Simulation summary

Experiment gives Fe1 O4 S1 (CrVO4 type, Cmcm) an ordered moment of 4.1 μB (for Fe). We ran HSEsol on orthorhombic Fe1 O4 S1 [Pnma] and found that its spin moment of iron is 3.42 μB.